Calculated properties

r2SCAN+rVV10 run on orthorhombic cesium yttrium manganese sulfide (CsYMnS3) [Cmcm, orthorhombic] finished: effective mass of electrons = 2.50 m0
r²SCAN run on Ca3Au8Sb [R3m] finished: ħω_p (intraband, unscreened) = 3.03 eV, lowest of the three principal unscreened plasma energies = 2.30 eV, position of the lowest plasmon resonance = 9.46 eV, Q_LSP (−ε′/ε″) at 633 nm = 0.44, αs (opaque sample) = 37 %, luminous transmittance of a 10 nm thick film = 29 %
r²SCAN run on orthorhombic TbAuAl intermetallic [Pnma, orthorhombic] finished: average Bader charge of Tb = 1.59 e, average Bader charge of Au = -2.79 e, average Bader charge of Al = 1.19 e
r²SCAN run on orthorhombic MnGaAl3 intermetallic [Imma, orthorhombic] finished: Mn 3d contribution to N(EF) in states per eV per Mn atom = 0.69, Ga 4s contribution to N(EF) in states per eV per Ga atom = 0.045, Ga 4p contribution to N(EF) in states per eV per Ga atom = 0.15, Al 3p contribution to N(EF) in states per eV per Al atom = 0.14
r2SCAN+U run on trigonal iron scandium aluminum oxide (FeSc2AlO6) [P31m, trigonal] finished: magnetic moment per atom = 0.00 μB per atom
r2SCAN+U+rVV10 run on RbLiCoCl4 [P21/m] finished: magnetic moment per atom = 0.00 μB per atom
r2SCAN+rVV10 run on triclinic C10H24Cl4CuN4S2 [P-1, triclinic] finished: E_above_hull = 144 meV per atom, atomization energy per atom = 4.03 eV per atom, density ρ = 1.71 g/cm^3
r²SCAN run on tetragonal lanthanum iridium tin germanide (LaIr2SnGe) [P4/nmm, tetragonal], iridium-193 Mössbauer spectra finished: mean isomer shift δ with respect to metallic iridium = -0.13 mm/s
r2SCAN+rVV10 run on monoclinic bismuth indium telluride (BiInTe3) [P2_1/m, monoclinic] (remark: elastically unstable) finished: 44 component of the elastic stiffness tensor in Voigt notation = 3.4 GPa, 55 component of the elastic stiffness tensor in Voigt notation = 2.0 GPa, 66 component of the elastic stiffness tensor in Voigt notation = -2.6 GPa, 15 component of the elastic stiffness tensor in Voigt notation = -0.3 GPa, 25 component of the elastic stiffness tensor in Voigt notation = 1.9 GPa, 35 component of the elastic stiffness tensor in Voigt notation = 0.6 GPa
PBE0 run on baddeleyite-type HfO2, N–H defect pair (N_O–H_i) (remark: the host may rearrange around N_O–H_i(+5); N_O–H_i(+5) may not be converged) finished: (2+/5+) defect level above the top of the valence band = 1.36 eV
r²SCAN run on tetragonal yttrium rhodium iridium silicide (Y2Rh3IrSi4) [P-4m2, tetragonal] finished: imaginary dielectric function ε2 (interband only) at 0.5 eV = 58, imaginary dielectric function ε2 (interband only) at 0.75 eV = 48, imaginary dielectric function ε2 (interband only) at 1 eV = 35, imaginary dielectric function ε2 (interband only) at 1.25 eV = 22, imaginary dielectric function ε2 (interband only) at 1.5 eV = 17, imaginary dielectric function ε2 (interband only) at 2 eV = 13
r²SCAN run on rhombohedral Pr2ZnGeO6 [R-3, rhombohedral] finished: minimum Ge–O interatomic distance = 1.89 Å, minimum Zn–O interatomic distance = 2.07 Å, minimum Pr–O interatomic distance = 2.39 Å